Calculated properties

DFT (PBEsol) predicts that Cs2AgBiF6 (space group #225) has a volume of the conventional unit cell (40 atoms) of 808.1 Å³.